DFT results

According to r2SCAN, Y2SiSe in R-3m has a unit cell volume (hexagonal axes) of 298.8 Å³ and a number of atoms in the cell of 12.
According to r2SCAN+rVV10, CsHgGeSe3 in No. 12 has a cell volume (24 atoms) of 768.5 Å³.
According to r2SCAN, V3Mo in No. 225 has a volume of the unit cell of 222.6 Å³, a number of atoms in the cell of 16 and a volume per atom of 13.91 Å³.
According to r2SCAN, Ca2MgZn2 in No. 65 has a unit cell volume of 254.7 Å³ and a number of atoms in the cell of 10.